| formula | symmetry | case | functional | spectral weight on magnetic ions normalised to the total at the poorer edge of the DMFT energy gap, assigned 0 if there is no gap or a broad band sets it [%] |
|---|---|---|---|---|
| FeNb4Te4 | P4/mcc | double counting: fixed, bands: pbesol, kelvin: 600 | PBEsol+DMFT at 600 K with a fixed double counting | 0.00 |
| Mo2FeBe2 | P4/mbm | double counting: fixed, bands: r2scan, kelvin: 600 | r²SCAN+DMFT at 600 K with a fixed double counting | 0.00 |